According to mBEEF, GaAl3N3P (Amm2) (-1.5% [010] uniaxial strain, lateral dimensions fixed) has a total energy per atom referenced to zero strain of 2.518 meV atom⁻¹ and a σ_uniaxial (tensile > 0) of -4.788 GPa.

According to MS-PBEl, 3R-copper(I) aluminate (-2% strain applied along the [0001] axis) has a total energy per atom referenced to zero strain of 7.235 meV atom⁻¹ and a σ_uniaxial (tensile > 0) of -10.68 GPa.

At the PBEsol level, AuBiS2 (R-3m) (under biaxial strain of -0.75% in the (0001) plane) shows a total energy per atom referenced to zero strain of 0.440 meV atom⁻¹ and an average of the two in-plane principal stresses (tension taken as positive) of -0.337 GPa.

At the r²SCAN+D4 level, Ga5Al2As4Sb3 (R3m) (under biaxial strain of -1.5% in the (10-10) plane) shows a total energy per atom referenced to zero strain of 4.933 meV atom⁻¹ and an average of the two in-plane principal stresses (tension taken as positive) of -2.140 GPa.